According to r2SCAN, SrCa2Rh in Cmcm has a spin polarisation of the current, negative for the minority spin of 0.00 %, a lowest plasma frequency of any direction of 2.87 eV, a highest plasma frequency of any direction of 3.14 eV, a resistivity times mean free path of 24.9 10⁻¹⁶ Ω m², a resistivity times mean free path, along the best axis of 23.0 10⁻¹⁶ Ω m² and a resistivity times mean free path, along the worst axis of 27.2 10⁻¹⁶ Ω m².

At the r2SCAN level, orthorhombic tungsten telluride shows a spin polarisation of the current, negative for the minority spin of 0.00 %, a lowest plasma frequency of any direction of 0.63 eV, a highest plasma frequency of any direction of 1.12 eV, a resistivity times mean free path of 160.5 10⁻¹⁶ Ω m², a resistivity times mean free path, along the best axis of 116.0 10⁻¹⁶ Ω m² and a resistivity times mean free path, along the worst axis of 307.2 10⁻¹⁶ Ω m².